Simulation summary

| formula | space group | theory | ħω_p (intraband, unscreened) [eV] | minimum unscreened ħω_p over polarizations [eV] | energy of the lowest-lying plasmon [eV] | solar absorptance of an opaque sample [%] | daylight transmittance of a 10 nm film [%] | hyperbolic bandwidth [eV] |
|---|---|---|---|---|---|---|---|---|
| La2PdGe3 | Imm2 | r²SCAN | 3.06 | 2.88 | 13.57 | 49 | 27 | 0.00 |